* Ba5LaIn6 [Immm]: r2SCAN meta-GGA E above hull 43 meV per atom, atomization energy per atom 2.93 eV per atom, D(E_F) 0.62 per eV per atom, bare Sommerfeld coefficient 17.5 mJ/(mol K²), mass density 5.63 g/cc
* rhombohedral In1 Mg6 Rh1 [R-3m]: r2SCAN meta-GGA E above hull 64 meV per atom, atomization energy per atom 2.45 eV per atom, D(E_F) 0.35 per eV per atom, bare Sommerfeld coefficient 6.56 mJ/(mol K²), mass density 3.90 g/cc
* tetragonal Fe3 Hf4 Mn1 [P4/mmm], at 4 GPa: PBEsol+DMFT Sommerfeld parameter γ 18.520 mJ/(mol K²)
* tetragonal Lu1 Nb1 Os2 [P4/mmm]: r2SCAN meta-GGA E above hull 0.0 meV per atom, atomization energy per atom 7.14 eV per atom, D(E_F) 0.18 per eV per atom, bare Sommerfeld coefficient 1.72 mJ/(mol K²), mass density 15.67 g/cc, heat of formation with spin-orbit effects included -0.388 eV per atom
* tetragonal Bi2 Cu1 Pt7 Sb2 [I4/mmm]: r2SCAN meta-GGA E above hull 33 meV per atom, atomization energy per atom 4.70 eV per atom, D(E_F) 0.59 per eV per atom, bare Sommerfeld coefficient 16.8 mJ/(mol K²), mass density 14.03 g/cc, heat of formation with spin-orbit effects included -0.207 eV per atom
* monoclinic Ag1 O4 Se1 [C2/c]: r2SCAN meta-GGA constant-volume heat capacity (Cv, 50 K) 30.0 J/(mol K), constant-volume heat capacity (Cv, 100 K) 57.6 J/(mol K), constant-volume heat capacity (Cv, 200 K) 91.8 J/(mol K), constant-volume heat capacity (Cv, 298 K) 112.2 J/(mol K), constant-volume heat capacity (Cv, 600 K) 136.8 J/(mol K), constant-volume heat capacity (Cv, 1000 K) 144.6 J/(mol K)
* tetragonal Fe1 Pd6 V1 [P4/mmm]: r2SCAN meta-GGA E above hull 1 meV per atom, atomization energy per atom 4.46 eV per atom, D(E_F) 0.62 per eV per atom, bare Sommerfeld coefficient 11.60 mJ/(mol K²), mass density 10.71 g/cc
* Hf21.8Al16.4O48.8N13 glass: r2SCAN+rVV10 (remark: a learned potential made the glass) vibrational entropy at 300 K 2.12 k_B per atom, vibrational zero-point energy 76.9 meV per atom
* fcc Ir [Fm-3m]: r2SCAN, quasi-harmonic to first order, at constant pressure, with the electrons' part, if any constant-pressure heat capacity C_p at 300 K computed with the r2SCAN functional 24.9 J/(mol K) [expt.: heat capacity = 25 J/(mol K) (293 K)]
* boron-carbon-nitrogen glass (24 at.% B, 61 at.% C and 15 at.% N, 3.048 g/cc): r2SCAN+rVV10 (remark: a learned potential made the glass; the glass is under strong stress) vibrational entropy at 300 K 0.542 k_B per atom, vibrational zero-point energy 160 meV per atom
* rhombohedral C1 F1 La2 [R3m]: r2SCAN meta-GGA E above hull 69 meV per atom, atomization energy per atom 5.70 eV per atom, D(E_F) 0.46 per eV per atom, bare Sommerfeld coefficient 4.36 mJ/(mol K²), mass density 6.44 g/cc
* tetragonal N1 O1 Ta1 [I41md]: r2SCAN meta-GGA constant-volume heat capacity (Cv, 50 K) 9.3 J/(mol K), constant-volume heat capacity (Cv, 100 K) 24.6 J/(mol K), constant-volume heat capacity (Cv, 200 K) 43.8 J/(mol K), constant-volume heat capacity (Cv, 298 K) 54.9 J/(mol K), constant-volume heat capacity (Cv, 600 K) 68.1 J/(mol K), constant-volume heat capacity (Cv, 1000 K) 72.0 J/(mol K)